Calculated properties

AgScW2O8 (C2/c, no. 15) | r2SCAN | root-mean-square displacement of Ag along one axis at 0 K: 0.043 angstrom | root-mean-square displacement of Sc along one axis at 0 K: 0.042 angstrom | root-mean-square displacement of W along one axis at 0 K: 0.028 angstrom | root-mean-square displacement of O along one axis at 0 K: 0.056 angstrom
TiSn3O8 (Immm, no. 71) | r2SCAN | root-mean-square displacement of Ti along one axis at 0 K: 0.039 angstrom | root-mean-square displacement of Sn along one axis at 0 K: 0.030 angstrom | root-mean-square displacement of O along one axis at 0 K: 0.053 angstrom
C4H14Al2N2O10P2 (P21/c, no. 14) | r2SCAN+rVV10 | root-mean-square displacement of N along one axis at 0 K: 0.062 angstrom | root-mean-square displacement of H along one axis at 0 K: 0.132 angstrom | root-mean-square displacement of Al along one axis at 0 K: 0.045 angstrom | root-mean-square displacement of C along one axis at 0 K: 0.068 angstrom | root-mean-square displacement of P along one axis at 0 K: 0.042 angstrom | root-mean-square displacement of O along one axis at 0 K: 0.061 angstrom
LaIr2As2 (P4/nmm) | r2SCAN | root-mean-square displacement of La along one axis at 0 K: 0.034 angstrom | root-mean-square displacement of Ir along one axis at 0 K: 0.031 angstrom | root-mean-square displacement of As along one axis at 0 K: 0.037 angstrom